Simulation summary

When KFeH<sub>3</sub> (P6<sub>3</sub>/mmc) is calculated with r2SCAN, the volume of the conventional unit cell is 130.5 Å³, the number of atoms in the cell is 10 and the volume per atom is 13.05 Å³.

When Cd<sub>2</sub>C (Fm-3m) is calculated with PET-MAD-S 1.6 (machine-learned potential), the volume of the conventional unit cell (Z = 4) is 198.1 Å³.

We ran r2SCAN on Ga<sub>2</sub>Ge<sub>2</sub>Se (I4<sub>1</sub>/amd) and found that its volume of the conventional unit cell is 474.4 Å³, its number of formula units Z is 4 and its volume per atom is 23.72 Å³.

We ran r2SCAN on CaTi<sub>3</sub>Bi<sub>4</sub> (Fmmm) and found that its volume of the conventional unit cell (Z = 8) is 1561 Å³.

We ran r2SCAN on Zr3N4 (Cmcm) and found that its volume of the conventional unit cell is 343.3 Å³, its number of atoms in the cell is 28 and its volume per atom is 12.26 Å³.

We ran r2SCAN0 on SrO<sub>2</sub> (C2/c) and found that its volume of the conventional unit cell is 172.9 Å³, its number of atoms in the cell is 12 and its volume per atom is 14.41 Å³.

We ran r2SCAN+rVV10 on Ag<sub>3</sub>SbTe<sub>2</sub>S<sub>2</sub> (C2) and found that its volume of the conventional unit cell is 423.7 Å³, its number of formula units Z is 2 and its volume per atom is 26.48 Å³.

We ran r2SCAN+U on FrMnF3 (P63/mmc) and found that its volume of the conventional unit cell is 362.4 Å³, its number of atoms in the cell is 20 and its volume per atom is 18.12 Å³.